First-principles data

r2SCAN+rVV10 predicts that hexagonal Ba2RaBr6 (P-62m, No. 189) has a volume of the conventional unit cell of 309.3 Å³ and a number of atoms in the cell of 9.

r²SCAN gives tetragonal NbZrPb2O6 (P4/mmm, No. 123) a volume of the conventional unit cell (10 atoms) of 139.0 Å³ and a volume per atom of 13.90 Å³.

r²SCAN gives rock-salt YN (Fm-3m) a cell volume V (8 atoms) of 117.3 Å³.

r²SCAN predicts that monoclinic Pd3GdBa4O12 (C2/m, No. 12) has a unit cell volume of 596.8 Å³, a number of atoms in the cell of 40 and a volume per atom of 14.92 Å³.

rigid-ion Morse (force field) predicts that tetragonal Zr2Sr3O7 (I4/mmm, No. 139) has a volume of the unit cell (Z = 2) of 365.4 Å³.

PBE+D3(BJ) predicts that tetragonal barium tetrafluorostannate has a unit-cell volume (Z = 2) of 211.1 Å³.

PBEsol predicts that InAlP2 (P3m1) has a unit cell volume (4 atoms) of 91.20 Å³.

r²SCAN predicts that hexagonal Fe12Ti2P7 (P-6, No. 174) has a volume of the unit cell of 239.4 Å³ and a number of formula units Z of 1.

r²SCAN gives orthorhombic Mo3MgB8 (Fmmm, No. 69) a volume of the unit cell of 419.0 Å³ and a number of formula units Z of 4.

PBEsol gives Sr5Se4Te (I4/m) a unit cell volume (20 atoms) of 620.2 Å³.

r²SCAN gives orthorhombic Al4Ba3 (Immm, No. 71) a cell volume V of 499.0 Å³, a number of formula units Z of 2 and a volume per atom of 35.64 Å³.

MACE-MPA-0 (machine-learned potential) gives hexagonal Sn2Ta (P6_422, No. 181) a cell volume V (9 atoms) of 186.3 Å³.

r²SCAN predicts that trigonal GaIn7Sb5As3 (P3m1, No. 156) has a conventional cell volume (16 atoms) of 511.5 Å³ and a volume per atom of 31.97 Å³.

r2SCAN+rVV10 gives CsPbF3 (Amm2) a conventional cell volume of 217.6 Å³ and a number of atoms in the cell of 10.

revPBE gives Tl3AsS4 (Pnma) (remark: it relaxed far from the starting structure) a unit cell volume of 1136 Å³ and a number of atoms in the cell of 32.

r²SCAN predicts that hexagonal Ta2CAs (P6_3/mmc, No. 194) has a unit cell volume (Z = 2) of 113.6 Å³.